Calculations on Nowotny–Juza LiZnP with DFT (r2SCAN) yield a cell volume of 186.0 Å³ and a number of formula units Z of 4.